Computed values

hexagonal Ce$_3$TaO$_6$Br$_3$ (P6$_3$/m, hexagonal) | r2SCAN+U | E_above_hull: 0.0 meV/atom | electronic density of states at the Fermi level N(E$_F$): 1.07 per eV per atom | bare Sommerfeld coefficient: 32.6 mJ/(mol K²) | D$_{calc}$: 7.14 g/cm3 | N(E$_F$) with SOC: 1.07 per eV per atom
monazite-type CaSO$_4$ | r2SCAN+rVV10, harmonic, at constant volume | C$_V$(298 K) from r2SCAN harmonic phonons: 98.4 J/(mol K); vs lab value: CaSO4 (Cmcm): heat capacity = 99.7 J/(mol K) (298.15 K)
Fe4Al3 (I4/mmm) | PBEsol+DMFT | electronic specific-heat coefficient γ: 189.49 mJ/(mol K²)
HfIrCo4 (F-43m) | PBEsol+DMFT | electronic specific-heat coefficient γ: 99.00 mJ/(mol K²)
CaFe2C2 (I4/mmm), at 4 GPa | PBEsol+DMFT | electronic specific-heat coefficient γ: 6.335 mJ/(mol K²)
tantalum bismuth tellurium oxide glass (Ta/(Ta+Bi+Te) = 0.36, Bi/(Ta+Bi+Te) = 0.14) | r2SCAN+rVV10 (remark: a learned potential made the glass) | phonon entropy S$_{ph}$ (T = 300 K): 2.79 k_B per atom | phonon zero-point energy: 64.1 meV/atom
tetragonal Ti$_5$Mo$_4$Al (P4/mmm, tetragonal) | PBEsol+DMFT | electronic specific-heat coefficient γ: 37.94 mJ/(mol K²)
monoclinic Cu$_2$AuZn$_2$ (C2/m, monoclinic) | r2SCAN | E_above_hull: 8 meV/atom | cohesive energy per atom: 2.97 eV/atom | electronic density of states at the Fermi level N(E$_F$): 0.23 per eV per atom | bare Sommerfeld coefficient: 2.75 mJ/(mol K²) | D$_{calc}$: 11.13 g/cm3 | DFT+SOC formation energy: -0.147 eV/atom